We ran r2SCAN+rVV10 on C12H16O2 [P-1] and found that its elastic constant (C11) is 19.3 GPa, its elastic constant (C12) is 9.6 GPa, its elastic constant (C13) is 3.6 GPa, its elastic constant (C22) is 32.0 GPa, its elastic constant (C23) is 2.9 GPa and its elastic constant (C33) is 25.3 GPa. We ran DFT-r2SCAN on Hf3Co2Pd intermetallic [P4/mmm] and found that its elastic constant (C11) is 224 GPa, its elastic constant (C12) is 97.4 GPa, its elastic constant (C13) is 124 GPa, its elastic constant (C33) is 238 GPa, its elastic constant (C44) is 66.5 GPa and its elastic constant (C66) is 64.1 GPa. We ran DFT-r2SCAN on V2Ru3 [I4/mmm] and found that its elastic constant (C11) is 413 GPa, its elastic constant (C12) is 194 GPa, its elastic constant (C13) is 186 GPa, its elastic constant (C33) is 387 GPa, its elastic constant (C44) is 101 GPa and its elastic constant (C66) is 122 GPa. We ran DFT-r2SCAN on Hf4N (hafnium nitride) [Pm-3m] and found that its elastic constant (C11) is 241 GPa, its elastic constant (C12) is 109 GPa and its elastic constant (C44) is 102 GPa. When Bi2O2(BO3) [Cmc21] is calculated with DFT-r2SCAN, the elastic constant (C11) is 174 GPa, the elastic constant (C12) is 84.8 GPa, the elastic constant (C13) is 40.1 GPa, the elastic constant (C22) is 186 GPa, the elastic constant (C23) is 33.3 GPa and the elastic constant (C33) is 114 GPa. When Ca2Pd2Zn [Immm] is calculated with DFT-r2SCAN, the elastic constant (C11) is 121 GPa, the elastic constant (C12) is 66.4 GPa, the elastic constant (C13) is 41.7 GPa, the elastic constant (C22) is 126 GPa, the elastic constant (C23) is 34.6 GPa and the elastic constant (C33) is 98.0 GPa. When Li3Cu2O4 (lithium copper oxide) [C2/m] is calculated with DFT-r2SCAN, the elastic constant (C44) is 33.9 GPa, the elastic constant (C55) is 34.9 GPa, the elastic constant (C66) is 57.3 GPa, the elastic constant (C15) is -50.7 GPa, the elastic constant (C25) is -14.0 GPa and the elastic constant (C35) is -21.2 GPa. We ran DFT-r2SCAN on HfCrP (hafnium chromium phosphide) [Pnma] and found that its elastic constant (C11) is 309 GPa, its elastic constant (C12) is 117 GPa, its elastic constant (C13) is 58.4 GPa, its elastic constant (C22) is 285 GPa, its elastic constant (C23) is 96.7 GPa and its elastic constant (C33) is 292 GPa. When Cu2AlBSe4 [I-4] is calculated with DFT-r2SCAN, the elastic constant (C11) is 117 GPa, the elastic constant (C12) is 61.9 GPa, the elastic constant (C13) is 67.4 GPa, the elastic constant (C33) is 121 GPa, the elastic constant (C44) is 52.5 GPa and the elastic constant (C66) is 52.9 GPa. We ran DFT-r2SCAN on Ir3Zn2 intermetallic [R-3m] and found that its elastic constant (C11) is 457 GPa, its elastic constant (C12) is 156 GPa, its elastic constant (C13) is 156 GPa, its elastic constant (C33) is 453 GPa, its elastic constant (C44) is 71.7 GPa and its elastic constant (C14) is -23.9 GPa. When Li2Pr2Ge3 [Cmcm] is calculated with DFT-r2SCAN, the elastic constant (C44) is 40.6 GPa, the elastic constant (C55) is 66.0 GPa and the elastic constant (C66) is 53.7 GPa. We ran DFT-r2SCAN on ordered Mg0.5Hg0.5S [Cm] and found that its elastic constant (C46) is -0.2 GPa. We ran r2SCAN+rVV10 on C4H14MnN8O6 [P-1] and found that its elastic constant (C24) is 1.0 GPa, its elastic constant (C25) is -1.7 GPa, its elastic constant (C26) is -6.3 GPa, its elastic constant (C34) is 0.0 GPa, its elastic constant (C35) is 8.5 GPa and its elastic constant (C36) is -3.8 GPa. When YPS [Pnma] is calculated with DFT-r2SCAN, the elastic constant (C11) is 184 GPa, the elastic constant (C12) is 17.9 GPa, the elastic constant (C13) is 49.0 GPa, the elastic constant (C22) is 210 GPa, the elastic constant (C23) is 39.9 GPa and the elastic constant (C33) is 162 GPa. When Cu2Nb8O21 [C2/m] is calculated with DFT-r2SCAN, the elastic constant (C11) is 323 GPa, the elastic constant (C12) is 158 GPa, the elastic constant (C13) is 186 GPa, the elastic constant (C22) is 463 GPa, the elastic constant (C23) is 100 GPa and the elastic constant (C33) is 357 GPa. We ran DFT-r2SCAN on SrNi2Ir3 intermetallic [P6/mmm] and found that its elastic constant (C11) is 297 GPa, its elastic constant (C12) is 145 GPa, its elastic constant (C13) is 134 GPa, its elastic constant (C33) is 336 GPa and its elastic constant (C44) is 93.4 GPa. We ran r2SCAN+rVV10 on Ge2SiAs3 [C2/m] and found that its elastic constant (C44) is 24.2 GPa, its elastic constant (C55) is 20.5 GPa, its elastic constant (C66) is 31.3 GPa, its elastic constant (C15) is 15.2 GPa, its elastic constant (C25) is 8.3 GPa and its elastic constant (C35) is 19.3 GPa. We ran DFT-r2SCAN on EuMgF4 (europium magnesium fluoride) [Cmcm] and found that its elastic constant (C11) is 158 GPa, its elastic constant (C12) is 16.0 GPa, its elastic constant (C13) is 59.6 GPa, its elastic constant (C22) is 69.2 GPa, its elastic constant (C23) is 23.4 GPa and its elastic constant (C33) is 131 GPa. We ran DFT-r2SCAN on KBiP2S6 [P21] and found that its elastic constant (C44) is 14.6 GPa, its elastic constant (C55) is 10.7 GPa, its elastic constant (C66) is 10.1 GPa, its elastic constant (C15) is 0.4 GPa, its elastic constant (C25) is 0.4 GPa and its elastic constant (C35) is 4.7 GPa. We ran DFT-r2SCAN on Fe5Ge2 (iron germanide) [C2/m] and found that its elastic constant (C11) is 234 GPa, its elastic constant (C12) is 124 GPa, its elastic constant (C13) is 90.4 GPa, its elastic constant (C22) is 170 GPa, its elastic constant (C23) is 139 GPa and its elastic constant (C33) is 195 GPa. We ran DFT-r2SCAN on V5CrFe4 [P4/mmm] and found that its elastic constant (C11) is 247 GPa, its elastic constant (C12) is 41.0 GPa, its elastic constant (C13) is 36.8 GPa, its elastic constant (C33) is 257 GPa, its elastic constant (C44) is 94.8 GPa and its elastic constant (C66) is 92.4 GPa. When Ba4Mn3O7(BO3) [Amm2] is calculated with r2SCAN+U and HSE06, the elastic constant (C44) is 52.6 GPa, the elastic constant (C55) is 64.1 GPa and the elastic constant (C66) is 66.3 GPa. We ran DFT-r2SCAN on TiAu4Zn3 intermetallic [P4/mmm] and found that its elastic constant (C11) is 200 GPa, its elastic constant (C12) is 80.5 GPa, its elastic constant (C13) is 135 GPa, its elastic constant (C33) is 141 GPa, its elastic constant (C44) is 51.9 GPa and its elastic constant (C66) is 7.9 GPa. We ran DFT-r2SCAN on Nb2Rh2InSb (niobium rhodium indium antimonide) [I-42d] and found that its elastic constant (C11) is 254 GPa, its elastic constant (C12) is 124 GPa, its elastic constant (C13) is 125 GPa, its elastic constant (C33) is 252 GPa, its elastic constant (C44) is 69.3 GPa and its elastic constant (C66) is 70.0 GPa. We ran r2SCAN+rVV10 on Na2SiO2(OH)2·4H2O [P-1] and found that its elastic constant (C44) is 16.9 GPa, its elastic constant (C55) is 12.0 GPa, its elastic constant (C66) is 9.7 GPa, its elastic constant (C14) is 4.7 GPa, its elastic constant (C15) is 2.2 GPa and its elastic constant (C16) is -4.4 GPa. We ran DFT-r2SCAN on Nb5Ga3B (niobium gallium boride) [P63/mcm] and found that its elastic constant (C11) is 364 GPa, its elastic constant (C12) is 100 GPa, its elastic constant (C13) is 97.6 GPa, its elastic constant (C33) is 345 GPa and its elastic constant (C44) is 123 GPa. When SrNi3Ga2 intermetallic [P6/mmm] is calculated with DFT-r2SCAN, the elastic constant (C11) is 170 GPa, the elastic constant (C12) is 61.3 GPa, the elastic constant (C13) is 79.9 GPa, the elastic constant (C33) is 228 GPa and the elastic constant (C44) is 64.1 GPa. We ran DFT-r2SCAN on ZrCuZnSn [Pmmm] and found that its elastic constant (C11) is 195 GPa, its elastic constant (C12) is 68.9 GPa, its elastic constant (C13) is 89.2 GPa, its elastic constant (C22) is 165 GPa, its elastic constant (C23) is 73.7 GPa and its elastic constant (C33) is 194 GPa. When Ca2AgZn4Si3 (calcium silver zinc silicide) [P-4m2] is calculated with DFT-r2SCAN, the elastic constant (C11) is 136 GPa, the elastic constant (C12) is 32.7 GPa, the elastic constant (C13) is 51.1 GPa, the elastic constant (C33) is 152 GPa, the elastic constant (C44) is 40.8 GPa and the elastic constant (C66) is 34.1 GPa. When Y2RuSi2 (yttrium ruthenium silicide) [C2/m] is calculated with DFT-r2SCAN, the elastic constant (C11) is 167 GPa, the elastic constant (C12) is 75.8 GPa, the elastic constant (C13) is 52.1 GPa, the elastic constant (C22) is 193 GPa, the elastic constant (C23) is 73.4 GPa and the elastic constant (C33) is 218 GPa. We ran r2SCAN+rVV10 on La3SeS2 [P-3m1] and found that its elastic constant (C11) is 135 GPa, its elastic constant (C12) is 46.8 GPa, its elastic constant (C13) is 68.5 GPa, its elastic constant (C33) is 112 GPa, its elastic constant (C44) is 67.0 GPa and its elastic constant (C14) is 32.4 GPa. We ran r2SCAN+rVV10 on Ba2CaSn2Sb4 (barium calcium tin antimonide) [C2/m] and found that its elastic constant (C46) is -2.3 GPa.